We ran r2SCAN on La2Fe25P12 (Pbam) and found that its n(La 5d) per atom summed over filled states is 2.4, its band center ε_5d − EF of occupied La states is -3.25 eV, its n(La 4f) per atom summed over filled states is 0.2, its band center ε_4f − EF of occupied La states is -1.92 eV, its n(Fe 3d) per atom summed over filled states is 6.8 and its band center ε_3d − EF of occupied Fe states is -2.69 eV.
When NiPtSnO6 (P42nm) is calculated with r²SCAN+U, the n(Sn 5p) per atom summed over filled states is 0.8, the band center ε_5p − EF of occupied Sn states is -4.61 eV, the n(O 2p) per atom summed over filled states is 4.9 and the band center ε_2p − EF of occupied O states is -3.22 eV.
We ran r2SCAN on La3RhAl3Ge2 (P-62m) and found that its n(La 5d) per atom summed over filled states is 2.2, its band center ε_5d − EF of occupied La states is -2.44 eV, its n(La 4f) per atom summed over filled states is 0.2, its band center ε_4f − EF of occupied La states is -1.87 eV, its n(Rh 4d) per atom summed over filled states is 8.3 and its band center ε_4d − EF of occupied Rh states is -2.75 eV.
We ran r²SCAN+U on SrCu4TiO(PO4)4 (P42_12) and found that its n(O 2p) per atom summed over filled states is 5.1 and its barycentre of the filled part of the O 2p band referenced to the valence band edge Ev is -3.00 eV.